According to r2SCAN+rVV10, GeNbO4 (space group C2/m) has a magnetic moment of 0.00 μB per formula unit.